Simulation summary

When Sn3Cu7Pd2 in P3m1, No. 156 is calculated with SevenNet-0 (machine-learned potential), the unit cell volume (Z = 1) is 179.5 Å³. We ran r²SCAN on Ni2ZrSrAs2 in P63/mmc, No. 194 and found that its unit cell volume (12 atoms) is 222.5 Å³. When AuCuF4 in C2/m, No. 12 is calculated with r²SCAN+rVV10, the unit cell volume (Z = 2) is 157.9 Å³ and the volume per atom is 13.16 Å³. We ran PET-OMat-S (machine-learned potential) on CdCuW2O8 in P2 and found that its volume of the conventional unit cell (12 atoms) is 149.2 Å³. We ran GGA-PBE on NbTa3C4 in Pmmm, No. 47 and found that its unit cell volume is 89.74 Å³, its number of formula units Z is 1 and its volume per atom is 11.22 Å³. When WNb3Ta2 in R-3m, No. 166 is calculated with PET-OMat-S (machine-learned potential), the unit cell volume (hexagonal axes, 18 atoms) is 335.0 Å³. We ran GGA-PBEsol on LaPt4In in F-43m and found that its unit cell volume is 445.1 Å³, its number of formula units Z is 4 and its volume per atom is 18.54 Å³. When HgSn4SeTe4 in R3m, No. 160 is calculated with HSE12, the unit cell volume (hexagonal axes) is 940.9 Å³ and the number of formula units Z is 3.